{"compound": "RbAgO2", "space_group": "Cmcm", "method": "r2SCAN", "ρ_calc [g/cm3]": 4.42, "E_coh [eV per atom]": 3.08}
{"compound": "rock-salt CsCl", "lab value": "density 3.23 g/cm³ (halite type, high-temperature phase); CsCl (Pm-3m): cohesive energy 649 kJ/mol (enthalpy of atomization)", "method": "r2SCAN", "ρ_calc [g/cm3]": 3.25, "energy relative to the most stable decomposition products [meV/atom]": -320, "E_coh [eV per atom]": 3.23}
{"compound": "zinc-blende CdTe", "system": "under uniaxial strain of +0.8% in the [110] direction", "lab value": "unstrained CdTe (zinc blende, F-43m): density 5.8 g/cm³", "method": "PBEsol", "ρ_calc [g/cm3]": 5.811, "average distance from each atom to its closest neighbor [Å]": 2.812, "shortest Cd–X distance (X in the first shell) [Å]": 2.812, "maximum distance from Cd to its first-shell neighbors [Å]": 2.815, "strain averaged over the two transverse directions [%]": -0.274}
{"compound": "Co2Mn2W3O13", "space_group": "Cmm2", "method": "PBE", "ρ_calc [g/cm3]": 2.69, "energy relative to the most stable decomposition products [meV/atom]": 144, "E_coh [eV per atom]": 5.84}
{"compound": "InNb6Te8", "space_group": "P-3", "method": "r2SCAN+rVV10", "ρ_calc [g/cm3]": 7.70, "energy relative to the most stable decomposition products [meV/atom]": 7, "E_coh [eV per atom]": 4.74, "density of states at the Fermi level [per eV per atom]": 0.35}
{"compound": "NdScTe3", "space_group": "Cmcm, No. 63", "method": "LDA", "ρ_calc [g/cm3]": 6.68, "density of states at the Fermi level [per eV per atom]": 0.09}
{"compound": "BaPtGa", "space_group": "P2_13, No. 198", "method": "PBEsol", "ρ_calc [g/cm3]": 8.46, "density of states at the Fermi level [per eV per atom]": 0.69}
{"compound": "ZrTiPb", "space_group": "I4/mmm, No. 139", "system": "treated as non-magnetic", "method": "r2SCAN", "ρ_calc [g/cm3]": 8.86, "E_coh [eV per atom]": 4.64, "density of states at the Fermi level [per eV per atom]": 1.01}